Computed values

| formula | symmetry | method | formation energy [eV/atom] |
|---|---|---|---|
| rhombohedral FeNa3S8Sn3 | R-3m, No. 166 | r²SCAN | -0.8 |